| Crystal | Symmetry | Theory | Superconducting transition temperature for μ* = 0.10 [K] | Superconducting transition temperature for μ* = 0.16 [K] |
|---|---|---|---|---|
| AlCoGa | Pnma | DFT (r2SCAN) | 0.00 | 0.00 |
| Ni3PdSi4 | P2_1/m | DFT (r2SCAN) | 0.00 | 0.00 |